Formula  Symmetry  Theory  Result
SrRhSn  No. 12  DFT-r2SCAN  Sr 4d PDOS at EF (states/eV/Sr atom) 0.21; Rh 4d PDOS at EF (states/eV/Rh atom) 0.49; Sn 5s PDOS at EF (states/eV/Sn atom) 0.021; Sn 5p PDOS at EF (states/eV/Sn atom) 0.42
BaLaNi₂As₂  No. 164  DFT-r2SCAN  Ba 5d PDOS at EF (states/eV/Ba atom) 0.13; La 5d PDOS at EF (states/eV/La atom) 0.23; La 4f PDOS at EF (states/eV/La atom) 0.046; Ni 3d PDOS at EF (states/eV/Ni atom) 0.47; As 4s PDOS at EF (states/eV/As atom) 0.009; As 4p PDOS at EF (states/eV/As atom) 0.25
PdPt₆Sb  No. 123  DFT-r2SCAN  Pd 4d PDOS at EF (states/eV/Pd atom) 1.27; Pt 5d PDOS at EF (states/eV/Pt atom) 1.12; Sb 5s PDOS at EF (states/eV/Sb atom) 0.29; Sb 5p PDOS at EF (states/eV/Sb atom) 0.17
ScRuSn  No. 139  DFT-r2SCAN  Sc 3d PDOS at EF (states/eV/Sc atom) 0.15; Ru 4d PDOS at EF (states/eV/Ru atom) 0.37; Sn 5s PDOS at EF (states/eV/Sn atom) 0.008; Sn 5p PDOS at EF (states/eV/Sn atom) 0.21
CaAgSb₂  No. 129  r²SCAN+rVV10  Ca 3d PDOS at EF (states/eV/Ca atom) 0.34; Ag 4d PDOS at EF (states/eV/Ag atom) 0.12; Sb 5s PDOS at EF (states/eV/Sb atom) 0.027; Sb 5p PDOS at EF (states/eV/Sb atom) 0.71
RhPd₂Be₃  No. 123  DFT-r2SCAN  Rh 4d PDOS at EF (states/eV/Rh atom) 0.16; Pd 4d PDOS at EF (states/eV/Pd atom) 0.094
Sc₈MgC₄  No. 12  DFT-r2SCAN  Sc 3d PDOS at EF (states/eV/Sc atom) 0.78; C 2p PDOS at EF (states/eV/C atom) 0.054
Sr₆Pd₂Au  No. 162  DFT-r2SCAN  Sr 4d PDOS at EF (states/eV/Sr atom) 0.52; Pd 4d PDOS at EF (states/eV/Pd atom) 0.042; Au 5d PDOS at EF (states/eV/Au atom) 0.015
LaPdBeN  No. 129  DFT-r2SCAN  La 5d PDOS at EF (states/eV/La atom) 0.39; La 4f PDOS at EF (states/eV/La atom) 0.046; Pd 4d PDOS at EF (states/eV/Pd atom) 0.11; N 2p PDOS at EF (states/eV/N atom) 0.060
thorium digermanide  No. 63  DFT-r2SCAN  Th 6d PDOS at EF (states/eV/Th atom) 0.35; Th 5f PDOS at EF (states/eV/Th atom) 0.19; Ge 4s PDOS at EF (states/eV/Ge atom) 0.023; Ge 4p PDOS at EF (states/eV/Ge atom) 0.19
Sr₂Pt₃ZnSi₄  No. 115  DFT-r2SCAN  Sr 4d PDOS at EF (states/eV/Sr atom) 0.37; Pt 5d PDOS at EF (states/eV/Pt atom) 0.24; Zn 3d PDOS at EF (states/eV/Zn atom) 0.017; Si 3p PDOS at EF (states/eV/Si atom) 0.41
Sr₃Au₈Sn₃  No. 58  DFT-r2SCAN  Sr 4d PDOS at EF (states/eV/Sr atom) 0.30; Au 5d PDOS at EF (states/eV/Au atom) 0.076; Sn 5s PDOS at EF (states/eV/Sn atom) 0.039; Sn 5p PDOS at EF (states/eV/Sn atom) 0.49
MgRh3In3  R-3m  DFT-r2SCAN  Rh 4d PDOS at EF (states/eV/Rh atom) 0.50; In 5s PDOS at EF (states/eV/In atom) 0.035; In 5p PDOS at EF (states/eV/In atom) 0.31
BaSrCu₄  No. 71  DFT-r2SCAN  Ba 5d PDOS at EF (states/eV/Ba atom) 0.60; Sr 4d PDOS at EF (states/eV/Sr atom) 0.35; Cu 3d PDOS at EF (states/eV/Cu atom) 0.055
MgHfZr2  R-3m  DFT-r2SCAN  Hf 5d PDOS at EF (states/eV/Hf atom) 0.87; Zr 4d PDOS at EF (states/eV/Zr atom) 1.23
SrAuAl  P63/mmc  DFT-r2SCAN  Sr 4d PDOS at EF (states/eV/Sr atom) 0.49; Au 5d PDOS at EF (states/eV/Au atom) 0.095; Al 3p PDOS at EF (states/eV/Al atom) 1.08